Simulation summary

Q: What does MACE-MPA-0 (machine-learned potential) give for VGaO3 in P6_3/mmc?
A: The bulk modulus B is 178 GPa.

Task: estimate the DFT (r2SCAN) result for MgPdSn in P-62m.
Answer: colour parameter L* 81, color coordinate a* -1, CIE 1976 b* coordinate 1 and CIELAB chroma 1

Task: estimate the DFT (r2SCAN) result for Ti3GeC in Pnma.
Answer: per-atom electron population of the occupied C(2p) states 3.4 and occupied C 2p band centre relative to EF -3.49 eV

Task: estimate the DFT (r2SCAN) result for Ba4Cd2BiAs3 in Cm.
Answer: CBM effective mass 0.13 m₀

Task: estimate the DFT (PBEsol) result for MgSeO4 in Pmn2_1.
Answer: isotropic aggregate VS 3.188 km s⁻¹ and elastic Debye temperature θD 462.8 K

Task: estimate the r2SCAN0 result for La2W3O12 in Pbcn.
Answer: volume per atom 23.8 Å³/atom

Task: estimate the r2SCAN+rVV10 result for RbLaZnS3 in Cmcm.
Answer: average net Bader charge per Rb atom 0.83 e, average net Bader charge per La atom 1.92 e, average net Bader charge per Zn atom 0.84 e and average net Bader charge per S atom -1.20 e

Task: estimate the r2SCAN+rVV10 result for CaY2ScBi4 in P2/m.
Answer: Sc quadrupolar coupling magnitude 1.75 MHz and highest ν_NQR(Sc) 0.374 MHz

Q: What does r2SCAN+rVV10 give for RbSrTmBr6 in P-31c?
A: The hole effective mass in the ab plane is 18 m₀ and the mh* along c is 2.2 m₀.

Q: What does r2SCAN+U give for CsRb2UBr6 in P21/c?
A: The m(U) is 2.79 μB.

Q: What does DFT (r2SCAN) give for Ti4Mo3Pt in Pmmm?
A: The real part of the relative permittivity at 633 nm is -3.8 and the Im(ε) at 633 nm is 23.

Q: What does DFT (r2SCAN) give for TiO(SO4)·H2O in P2_12_12_1?
A: The closest H–O contact distance is 0.97 Å, the closest S–O contact distance is 1.46 Å and the closest Ti–O contact distance is 1.75 Å.

Q: What does r2SCAN+rVV10 give for Zr3WN6 in Cmc2_1?
A: The formation enthalpy is -1.48 eV/atom.

Task: estimate the r2SCAN+U result for BaGaCr2O8 in P-3.
Answer: volume magnetization μ0M 0.069 T and spin polarization ratio at the Fermi level 100 %

Task: estimate the r2SCAN+rVV10 result for SiAsS in P-1.
Answer: computed minimum vertical gap between the valence and conduction bands 2.02 eV

Q: What does r2SCAN with HSE06 band edges give for a substitutional neodymium impurity at the barium site in pseudowollastonite-type BaGeO3 (Wyckoff position 8f (0.09, 0.24, 0.5))?
A: The number of unpaired spins in the +1 charge state (4f electrons not counted) is 0.00, the number of unpaired spins in the 0 charge state (4f electrons not counted) is 1 and the number of unpaired spins in the -1 charge state (4f electrons not counted) is 0.00.

Task: estimate the DFT (r2SCAN) result for YSc3S6 in P21/m.
Answer: C44 47.6 GPa, C55 42.1 GPa, C66 31.9 GPa, C15 10.5 GPa, C25 -1.0 GPa and C35 -8.1 GPa

Task: estimate the r2SCAN+rVV10 result for Rb3Sc3NpS8 in R-3m.
Answer: electron mass m* in the basal (ab) plane 2.4 m₀

Task: estimate the DFT (r2SCAN) result for NbRh3Al2 in P4/mmm.
Answer: λ at the reflectance dip 650 nm and reflectance at the dip 53 %

Q: What does hybrid DFT (HSE06) give for Rb2IrF6 in P-3m1?
A: The computed VBM–CBM gap is 2.14 eV.

Task: estimate the DFT (LDA) result for Sn3Ge2C in I-4m2.
Answer: electronic DOS in a window of about ±0.2 eV centered on the Fermi energy 0.156 states/eV per atom

Q: What does r2SCAN+rVV10 give for AgInSnSe4 in I-4?
A: The modulus of rigidity (G) is 13 GPa and the modulus of elasticity in tension is 34 GPa.

Task: estimate the r2SCAN+SOC result for conduction-band electrons in MgZnO2 in Pna2_1.
Answer: Seebeck coefficient S at room temperature and doping concentration 1e+18 cm⁻³ -344 μV K⁻¹, Seebeck coefficient S at room temperature and doping concentration 1e+19 cm⁻³ -161 μV K⁻¹ and Seebeck coefficient S at room temperature and doping concentration 1e+20 cm⁻³ -45 μV K⁻¹

Q: What does r2SCAN+rVV10 give for CaSnF6 in R-3?
A: The bulk modulus B is 19 GPa.